Calculations on Sr2PtGaGe2 [P3m1] (wavelength: 633, thickness: 10) with r2SCAN+rVV10, from the optical spectrum yield a plasma frequency of the Drude term of 3.46 eV.
With r2SCAN, from the optical spectrum, we obtain for SrGaN [P4/nmm] a plasma frequency of the Drude term of 3.41 eV.
Calculations on MgPtGe [F-43m] (wavelength: 633, thickness: 10) with PBEsol, from the optical spectrum yield a plasma frequency of the Drude term of 7.09 eV.
With PBEsol, from the optical spectrum, we obtain for Sr₂ThS₃ [P-3m1] (wavelength: 633, thickness: 200) a plasma frequency of the Drude term of 2.71 eV.
With r2SCAN, from the optical spectrum, we obtain for Ca2ScS3 [P-3m1] a plasma frequency of the Drude term of 3.10 eV.
In experiments on RuO2 (P42/mnm), the plasma energy is 5.22 eV (Drude term of Drude-Lorentz fit, bulk). Calculations on RuO₂ [P4₂/mnm] (wavelength: 633, thickness: 200) with PBEsol, from the optical spectrum yield a plasma frequency of the Drude term of 3.65 eV.
Calculations on CaPd₂Al₂ [I4/mmm] with r2SCAN, from the optical spectrum yield a plasma frequency of the Drude term of 5.88 eV.
Calculations on Ca₂CdIn [Fm-3m] with r2SCAN, from the optical spectrum yield a plasma frequency of the Drude term of 5.40 eV.
Calculations on ScZrTi₂Ni₂ [Pmc2₁] with r2SCAN, from the optical spectrum yield a plasma frequency of the Drude term of 2.30 eV.
Calculations on Ca2Mg2Cd [I4/mmm] (wavelength: 532, thickness: 10) with PBEsol, from the optical spectrum yield a plasma frequency of the Drude term of 5.37 eV.
Calculations on LiScPt₂ [Fm-3m] (wavelength: 633, thickness: 10) with PBEsol, from the optical spectrum yield a plasma frequency of the Drude term of 5.86 eV.
With r2SCAN, from the optical spectrum, we obtain for Sc₂SnC MAX phase a plasma frequency of the Drude term of 4.69 eV.
With r2SCAN, from the optical spectrum, we obtain for HfMoSi [F-43m] a plasma frequency of the Drude term of 2.82 eV.
With r2SCAN, from the optical spectrum, we obtain for W4CrSiB2 [I4/mcm] a plasma frequency of the Drude term of 4.16 eV.
Calculations on Mg₃Hg [P6₃/mmc] with r2SCAN, from the optical spectrum yield a plasma frequency of the Drude term of 6.36 eV.
With PBEsol, from the optical spectrum, we obtain for CaMg₂Pt [Pnma] (wavelength: 350, thickness: 10) a plasma frequency of the Drude term of 3.78 eV.
With r2SCAN, from the optical spectrum, we obtain for Nb₂BeB₂ [Cmcm] a plasma frequency of the Drude term of 3.62 eV.
Calculations on CaB2C6 [P6/mmm] with r2SCAN, from the optical spectrum yield a plasma frequency of the Drude term of 1.70 eV.
Calculations on CaCd₂In [P4/mmm] (wavelength: 633, thickness: 10) with PBEsol, from the optical spectrum yield a plasma frequency of the Drude term of 7.33 eV.
With r2SCAN, from the optical spectrum, we obtain for CaAuGa [Pnma] a plasma frequency of the Drude term of 4.08 eV.
With r2SCAN, from the optical spectrum, we obtain for LiZnIn [P6₃/mmc] a plasma frequency of the Drude term of 6.74 eV.
Calculations on CaPtZn₂Ge [I4mm] with r2SCAN, from the optical spectrum yield a plasma frequency of the Drude term of 5.64 eV.
With r2SCAN, from the optical spectrum, we obtain for Hf₃InC [Pm-3m] a plasma frequency of the Drude term of 3.48 eV.
With r2SCAN+rVV10, from the optical spectrum, we obtain for Ca₂C₆P [P-3m1] a plasma frequency of the Drude term of 4.14 eV.